Na$_{2}$UO$_{4}$ (sodium monouranate) [P2/m, #10]
functional: r²SCAN+rVV10
shear modulus: 25 GPa
Young's modulus: 61 GPa